hexagonal ordered Mo<sub>0.5</sub>W<sub>0.5</sub>N<sub>2</sub> (No. 187), +2% (11-20) biaxial strain | DFT (PBEsol) (remark: doubtful) | electron effective mass m* 0.80 mₑ
AuGeAs (C2), holes | r²SCAN with spin–orbit coupling (remark: The undoped crystal's own electrons and holes change the coefficient by 10 μV/K or more up to 10¹⁹ per cm³ at 600 K and up to 10²⁰ at 900 K, and the second set's often at heavier doping and lower temperature too. Those values hang on the gap, and on giving electrons and holes the same relaxation time. r2SCAN usually makes a gap too narrow. HSE06 gives these bands a gap of 0.46 eV) | peak τ-scaled power factor σS²/τ at 300 K under the constraint abs(S) ≥ 100 μV K⁻¹ 11 ×10¹⁰ W/(m K² s) | peak τ-scaled power factor σS²/τ at 600 K under the constraint abs(S) ≥ 100 μV K⁻¹ 53 ×10¹⁰ W/(m K² s)
trigonal CdBrCl (No. 156) | r²SCAN+rVV10 | electron eff. mass (ab plane) 0.32 mₑ | electron effective mass along the c axis 0.37 mₑ
monoclinic MnCo<sub>2</sub>Ni<sub>8</sub> (No. 12) | MACE-MPA-0 (machine-learned potential) | Hill-averaged shear modulus G<sub>H</sub> 97.30 GPa | VRH Young's modulus 250.0 GPa | polycrystalline Poisson's ratio ν (Hill average) 0.285 | speed of sound (longitudinal, polycrystalline) 6.092 km/s | shear sound speed (polycrystalline) 3.343 km/s | Debye temperature from elastic constants 496.9 K
monoclinic CaDyTiNbO<sub>4</sub>N<sub>2</sub> (No. 4) | MS2 (remark: 4f moments left out) | net magnetization 0.00 μB per atom
palladium (001)/W-terminated tungsten carbide (0001) (tungsten carbide type) interface | r²SCAN+rVV10 | work of separation 5.52 J/m^2 | adhesion energy W<sub>ad</sub> (capped at twice the metal's surface energy) 4.20 J/m^2 | θ<sub>c</sub> 0 deg | separation between the metal and substrate slabs 2.09 Å
monoclinic Pd<sub>5</sub>NiGe<sub>4</sub> (No. 6) | DFT (PBEsol) | mean distance d<sub>avg</sub> of the 11 nearest atoms from the Pd site 2.793 Å
rhombohedral YAgAl<sub>2</sub> (No. 166) | r2SCAN meta-GGA (remark: metallic, and in good metals electrons carry most of the heat) | bulk/shear modulus ratio 1.71 | longitudinal speed of sound 5.51 km/s | transverse acoustic velocity 3.16 km/s | Debye-averaged speed of sound 3.51 km/s | θ<sub>D</sub> 388 K | minimum lattice thermal conductivity 0.91 W/mK
triclinic MgAg<sub>5</sub>Au<sub>5</sub> (No. 2) | r2SCAN meta-GGA | PDOS(E<sub>F</sub>) of silver 4d orbitals per eV per atom of Ag 0.034 | PDOS(E<sub>F</sub>) of gold 5d orbitals per eV per atom of Au 0.064
monoclinic BaSeF (No. 12) | Boltzmann equation in r²SCAN | relative coherence contribution to the lattice thermal conductivity at 300 K (BTE, r2SCAN) 5.35 % | lattice thermal conductivity anisotropy ratio κ<sub>max</sub>/κ<sub>min</sub> at 300 K (BTE, r2SCAN) 1.62 | κ<sub>lat</sub> along the lowest-conductivity axis (T = 300 K, BTE, r²SCAN) 1.60 W/mK | mean phonon Γ/ω at 300 K (r2SCAN BTE) 2.67 % | Tr(κ<sub>L</sub>)/3 (r2SCAN, T = 300 K) 2.19 W/mK
non-crystalline silicon oxynitride (SiO<sub>0.959</sub>N<sub>0.694</sub>) | r²SCAN+rVV10 (remark: a learned potential made the glass; the cells have voids) | high-frequency dielectric constant ε<sub>∞</sub> 2.89 | static dielectric constant 5.61
monoclinic La<sub>2</sub>MgPtO<sub>6</sub> (No. 14), p-type carriers | HSE06 with spin–orbit coupling | thermoelectric power at 300 K and a carrier density of 1e+18 cm⁻³ 599 μV K⁻¹ | thermoelectric power at 300 K and a carrier density of 1e+19 cm⁻³ 402 μV K⁻¹ | thermoelectric power at 300 K and a carrier density of 1e+20 cm⁻³ 213 μV K⁻¹ | thermoelectric power at 300 K and a carrier density of 1e+21 cm⁻³ 73 μV K⁻¹
LiAlCr4S8 (F-43m) | r²SCAN shifted to the HSE06 gap | α<sub>direct</sub> at λ = 589 nm 0.00 per μm | theoretical maximum power conversion efficiency of a 0.5 μm thick solar cell from direct absorption 5.9 %
monoclinic CaBiSbF<sub>8</sub> (No. 8) | TM (remark: doubtful) | electron effective mass m* 1.61 mₑ
CdTeO3 (P21/c) | r2SCAN meta-GGA | hull distance 0.0 meV per atom | E<sub>coh</sub> 3.61 eV per atom | D<sub>calc</sub> 6.30 g/cc | DFT+SOC formation energy -1.227 eV per atom [lab value: CdTeO3 (amorphous): formation enthalpy -618 kJ/mol; CdTeO3 (cubic): density 5.99 g/cm³]
tetragonal MgNi<sub>5</sub>Ga<sub>2</sub> (No. 139) | r2SCAN meta-GGA | PDOS(E<sub>F</sub>) of nickel 3d orbitals per eV per atom of Ni 0.62 | PDOS(E<sub>F</sub>) of gallium 4s orbitals per eV per atom of Ga 0.042 | PDOS(E<sub>F</sub>) of gallium 4p orbitals per eV per atom of Ga 0.25